When Y2Ir2In [Cmmm] is calculated with r2SCAN meta-GGA, the total spin moment per formula unit is 0.00 μB. When triclinic ZnCrP2O7 [P-1] is calculated with r2SCAN+U, the total spin moment per formula unit is 4.00 μB. When orthorhombic Y2ZnGe [Amm2] is calculated with r2SCAN meta-GGA, the total spin moment per formula unit is 0.82 μB. When MgHf3N4 [Pm-3m] is calculated with r2SCAN meta-GGA, the total spin moment per formula unit is 0.00 μB. We ran DFT (PBE) on tetragonal Nd2SbO2 [I4/mmm] (remark: doubtful: the run may have ended in a false, metastable or unconverged electronic or spin state; other calculations of this phase find no net moment) and found that its total spin moment per formula unit is 6.19 μB. When cubic NaMoF6 [Fm-3m] is calculated with MS-PBEl, the total spin moment per formula unit is 1.00 μB. We ran r2SCAN+U on monoclinic SrGaUO5 [C2/c] and found that its total spin moment per formula unit is 0.00 μB. We ran r2SCAN+rVV10 on Zr4ZnGa10Al [P4mm] and found that its total spin moment per formula unit is 0.00 μB. When trigonal FeNiSe [P-3m1] is calculated with rSCAN (remark: another spin order may be lower), the total spin moment per formula unit is 3.48 μB. When rhombohedral Mg4MnO6 [R-3c] is calculated with r2SCAN meta-GGA, the total spin moment per formula unit is 0.00 μB. When monoclinic CrVTe4 [P2/m] is calculated with r2SCAN+rVV10 (remark: the magnetic order is undecided), the total spin moment per formula unit is 0.00 μB. When orthorhombic Cd2Zn3O5 [Pmn2_1] is calculated with r2SCAN meta-GGA, the total spin moment per formula unit is 0.00 μB.